Crystal & Symmetry & Theory & Remark & Result \\
\hline
P-4m2 Ga$_{2}$AsP(100) [zincblende (110)] with a P-6m2 NbN(10-10) overlayer & - & r2SCAN+rVV10 with HSE06 band edges & this method failed a lab check: a barrier's change between two metals on one substrate & φ$_{Bn}$ 0.279 eV; φ$_{Bp}$ 1.48 eV \\
NaSr2SbBr8 & P2/m & r2SCAN+rVV10 & - & m* of holes at 11° from the normal to (001) 0.83 m₀; m$_{h}$ at 11° to [100] 2.0 m₀; m$_{h}$* along b 3.0 m₀ \\